Simulation summary

NaMg2Cr2F14 (space group No. 12) | r2SCAN+U (remark: the crystal is unstable) | energy cost of F2 loss -0.09 eV per molecule